DFT results

- delta-Ni2Al3: GGA-PBE cell volume V 69.40 Å³, number of atoms in the cell 5
- Sc2InN (space group P6_3/mmc): r2SCAN meta-GGA cell volume V 137.2 Å³, number of formula units Z 2
- In2GaPAs2 (space group Imm2): r2SCAN meta-GGA cell volume V 306.8 Å³, number of atoms in the cell 12
- magnesium azide (space group Fddd): r2SCAN-L (remark: doubtful: it relaxed to a cell whose proportions differ from the given one's by over 8%) cell volume V (Z = 8) 891.4 Å³
- rock-salt indium arsenide: DFT-LDA cell volume V (Z = 4) 176.3 Å³
- BaNbO3 (space group Pm-3m): DFT-LDA cell volume V (Z = 1) 66.09 Å³
- Cu3Al5 (space group C2/m): GGA-PBEsol cell volume V (Z = 2) 224.3 Å³
- CoRu8 (space group C2/m): GFN1-xTB (tight binding) cell volume V (Z = 2) 244.8 Å³, volume per atom 13.60 Å³